Simulation summary

compound & symmetry & method & average interband contribution to Im(ε) in the 800–2500 nm range \\
\hline
Y₄InSe₃ & Cmmm, orthorhombic & r2SCAN+rVV10 & 18 \\
Y₂Cu₂Sn & P4/mbm, tetragonal & DFT (r2SCAN) & 32 \\
Ta₂VC₂ & R-3m, rhombohedral & DFT (r2SCAN) & 32 \\
ZrRh4Zn2In & P4/mmm & DFT (r2SCAN) & 25 \\
Cu₂Au₅Zn₂ & C2/m, monoclinic & DFT (r2SCAN) & 47 \\
Pd₃AuSn & C2/c, monoclinic & DFT (r2SCAN) & 23 \\
NaLi₃Ge₂ & Pnma, orthorhombic & DFT (r2SCAN) & 7.9 \\
HfGe & Pnma & DFT (r2SCAN) & 42 \\
CuAu₂ & I4/mmm, tetragonal & DFT (r2SCAN) & 11 \\
SrAlSi & I4₁md, tetragonal & DFT (r2SCAN) & 11 \\
V₄FeRh & P4/mmm, tetragonal & DFT (r2SCAN) & 61 \\
Mn₅Sb & Cmmm, orthorhombic & DFT (r2SCAN) & 30 \\